DFT results

Pb dissolved in Cu at 300°C under −0.5 GPa / DFT-PBEsol (remark: positive pressure is hydrostatic tension) / solute relaxation volume 13.5 Å3 / jump-rate prefactor 2.24 THz